V₃Ag intermetallic [Cmmm, #65] by vdW-DF3-opt1 → unit cell volume 111.9 Å³, number of formula units Z 2
indium iodide (InI) [Cmcm, #63] by PBE+D3 → unit cell volume (8 atoms) 286.8 Å³
YNiPb intermetallic [Pnma, #62] by DFT-r2SCAN → unit cell volume (Z = 4) 253.1 Å³
Pd₂ZnAl₃ intermetallic [P4/mmm, #123] by DFT-r2SCAN → unit cell volume (6 atoms) 86.58 Å³